Simulation summary

1. tetragonal Pt2Si, -3% equibiaxial strain in (001): r2SCAN meta-GGA softest optical mode frequency at q = 0 (negative if unstable) 116.8 cm^-1
2. HfN (hafnium nitride) in P63/mmc, with the lattice vectors of NbN: r2SCAN meta-GGA softest optical mode frequency at q = 0 (negative if unstable) 141.0 cm^-1, phonon-limited basal-plane resistivity at 300 K 20.25 μΩ-cm, c-axis resistivity due to electron-phonon scattering at 300 K 8.245 μΩ-cm, λep 0.456, 300 K electron mean free path 7.949 nm [experiment: unstrained HfN (Fm-3m): resistivity 32 μΩ cm (300 K); unstrained HfN (cubic, Fm-3m): resistivity 33 μΩ cm (298 K)]